SnGe3S2Se2 (space group R3m) by PBEsol -> conventional cell volume (hexagonal axes) 520.5 Å³, number of formula units Z 3
Sr-åkermanite (strontium magnesium disilicate) by r2SCAN -> unit-cell volume 331.4 Å³, number of formula units Z 2